First-principles data

1. Ni2SiTe4 (No. 166): r2SCAN+rVV10 ΔE_f -0.21 eV per atom
2. Nb3SeBr4Cl3 (No. 156): r2SCAN+rVV10 E_above_hull 0.0 meV per atom, cohesive energy 4.35 eV per atom, volumetric mass density 4.81 g cm⁻³
3. Bi2GeO5 (No. 36), Sb-on-Ge substitution: HSE06 E(1+/1-) - E_VBM 2.13 eV, E_CBM - E(1+/1-) 1.66 eV
4. a-Zn0.71Hf0.29O1.29: r2SCAN (remark: a learned potential made the glass) static dielectric constant ε_0 15.179
5. PdPt2B (No. 62): r2SCAN Bader volume averaged over Pd sites 14.5 Å3, Bader volume averaged over Pt sites 16.3 Å3, Bader volume averaged over B sites 5.8 Å3
6. LiNbO3-type zinc metagermanate, O self-interstitial: HSE06 E(2+/1+) - E_VBM 0.11 eV, E_CBM - E(2+/1+) 3.57 eV, E(1+/0) - E_VBM 0.74 eV, E_CBM - E(1+/0) 2.94 eV, E(0/2-) - E_VBM 3.28 eV, E_CBM - E(0/2-) 0.40 eV
7. Sr2NiCuSn4 (No. 38): r2SCAN bulk resistivity times mean free path along the axis where the product is largest 29.9 ×10⁻¹⁶ Ω m²
8. CaYAlO4 (CALYO) (No. 107): HSE06 calculated VBM–CBM gap 5.14 eV
9. TiNi12Si3 (No. 229): r2SCAN ΔE_f -0.43 eV per atom
10. Ta4FeRu3 (No. 139): r2SCAN DOS at the Fermi level 0.66 per eV per atom
11. K2MgGeTe4 (No. 121): r2SCAN+rVV10 V/N 32.5 Å³/atom
12. Zr2TaPt (No. 123): r2SCAN L* value 83, CIELAB red-green coordinate a* -2, CIELAB b* (+ yellow, − blue) 6, colour coordinate C* (CIELAB) 6
13. rhombohedral bismuth(III) selenide: B3LYP (remark: it relaxed far from the starting structure) calculated direct band gap 2.14 eV [experiment: band gap 0.27 eV (tetradymite, 298 K)]
14. Sr2GaP2O8F2 (No. 14): r2SCAN+D3(BJ)-ATM V/N 12.7 Å³/atom
15. Cs3Li2YBr9 (No. 164): HSE06 max. abs. magnetic moment per Br atom (within atomic spheres) 0.23 μ_B
16. Ta3WAs4 (Cm): MACE-MPA-0 (machine-learned potential) V/N 17.2 Å³/atom
17. Cd3Zn2TeSe4 (Imm2), (010) surface, ending in Se over Zn, from the bulk band edges: r2SCAN+rVV10 surface ionisation energy 5.49 eV
18. Rb2Sb2OSe3 (No. 1): PBEsol+D3(BJ) (remark: doubtful: it includes the strain energy of another functional's geometry) ΔE_f -0.81 eV per atom
19. YScPd4Sn2 (No. 166): r2SCAN total DOS at the Fermi energy calculated with SOC 0.46 per eV per atom
20. Ca3Ga2Sn4 (C2/m): r2SCAN bulk resistivity times mean free path along the axis where the product is largest 48.7 ×10⁻¹⁶ Ω m²
21. Sb2XeF12 (No. 4), antimony-121 Mössbauer spectra: r2SCAN+rVV10 average Mössbauer isomer shift (IS) referenced to InSb 9.58 mm/s
22. Pb5Sn3 (No. 160): PBEsol wavenumber of the lowest-lying optical phonon at the Brillouin zone centre (negative if imaginary) 15.82 cm^-1
23. cubic ZnTe(110)/rhombohedral RbTmS2(10-14): r2SCAN+rVV10 separation work 0.409 J/m2, minimum atom–atom distance between film and substrate 2.38 Å, interfacial dipole shift 1.24 eV
24. LiBH4·H2O (No. 14), (010) slab, 2 H termination above O: r2SCAN+rVV10 surface energy σ 0.24 J/m2